Simulation summary

rutile NiF$_2$; GGA-PBEsol; unit-cell volume: 65.15 Å³; number of formula units Z: 2; volume per atom: 10.86 Å³